Calculated properties

r²SCAN+U run on SrMn3(PO4)3 [Imma] finished: unit-cell volume = 950.8 Å³, number of formula units Z = 4